Q: What does r²SCAN give for Li2HgZnF6 (space group R3)?
A: The unit cell volume (hexagonal axes, 30 atoms) is 333.0 Å³.

Task: estimate the HSE06 result for tetragonal SrZnO2 (space group P4/mmm).
Answer: unit cell volume (Z = 1) 55.32 Å³

Task: estimate the r2SCAN+D3(BJ) result for rhombohedral Hf5C4O (space group R-3m).
Answer: unit cell volume (hexagonal axes, 30 atoms) 368.9 Å³

Task: estimate the r²SCAN result for monoclinic MgVO2 (space group P2/c).
Answer: unit cell volume 152.5 Å³ and number of formula units Z 4

Q: What does HSE06 give for orthorhombic Li5MnPt6 (space group Immm) (remark: not the ground state)?
A: The unit cell volume is 332.7 Å³, the number of atoms in the cell is 24 and the volume per atom is 13.86 Å³.

Q: What does PBE give for tetragonal La2Cu2Cd (space group P4/mbm)?
A: The unit cell volume (Z = 2) is 245.3 Å³ and the volume per atom is 24.53 Å³.

Q: What does HISS give for monoclinic Cu2ZnSiS3Te (space group Cm)?
A: The unit cell volume (16 atoms) is 320.0 Å³ and the volume per atom is 20.00 Å³.

Q: What does PBEsol give for Si2ClF5 (space group I4mm) (remark: doubtful)?
A: The unit cell volume (Z = 2) is 334.5 Å³.

Q: What does PBEsol give for Y2ZnIn (space group I4/mmm)?
A: The unit cell volume (8 atoms) is 190.6 Å³.

Task: estimate the r²SCAN result for rhombohedral MgSn2Sb2 (space group R-3m).
Answer: unit cell volume (hexagonal axes) 426.8 Å³ and number of formula units Z 3

Q: What does PET-OMat-S+D3(BJ) (machine-learned potential) give for Hf2Zr2S7Se (space group P3m1)?
A: The unit cell volume is 263.6 Å³, the number of formula units Z is 1 and the volume per atom is 21.97 Å³.

Q: What does r²SCAN give for A15 Ta3Au?
A: The unit cell volume (Z = 2) is 141.9 Å³.

Task: estimate the r2SCAN+U result for monoclinic Li3Ni2NbO6 (space group C2/m).
Answer: unit cell volume 217.0 Å³ and number of atoms in the cell 24

Task: estimate the r²SCAN result for LiNbO3-type FeInO3.
Answer: unit cell volume (hexagonal axes, 30 atoms) 338.7 Å³

Task: estimate the optB88-vdW result for CaZnSn (space group P63/mmc).
Answer: unit cell volume 148.4 Å³ and number of formula units Z 2

Q: What does r2SCAN+rVV10 give for triclinic Cr2Mo2Te5 (space group P-1)?
A: The unit cell volume is 1328 Å³, the number of formula units Z is 6 and the volume per atom is 24.60 Å³.

Q: What does r2SCAN+rVV10 give for orthorhombic C10H10Cl5FeN2 (space group Ama2)?
A: The unit cell volume (Z = 4) is 1371 Å³ and the volume per atom is 12.24 Å³.

Task: estimate the r2SCAN+rVV10 result for orthorhombic C16H16CaO5S (space group Cmc21).
Answer: unit cell volume (156 atoms) 1587 Å³

Task: estimate the r2SCAN+rVV10 result for hexagonal RuSi (space group P63/mmc).
Answer: unit cell volume 66.44 Å³, number of atoms in the cell 4 and volume per atom 16.61 Å³

Task: estimate the r2SCAN+rVV10 result for KBiSe2 (space group C2/c).
Answer: unit cell volume (32 atoms) 957.1 Å³

Task: estimate the rSCAN result for tetragonal Rb2SeCl4IBr (space group I4mm).
Answer: unit cell volume (Z = 2) 571.8 Å³

Task: estimate the PBEsol result for cubic PtTe (space group Fm-3m).
Answer: unit cell volume (8 atoms) 166.7 Å³

Q: What does HSE06 give for rhombohedral HgCdO2 (space group R-3m)?
A: The unit cell volume (hexagonal axes) is 199.6 Å³ and the number of formula units Z is 3.

Task: estimate the r²SCAN result for Sc2Cr4Si5 (space group Ibam).
Answer: unit cell volume 605.0 Å³, number of formula units Z 4 and volume per atom 13.75 Å³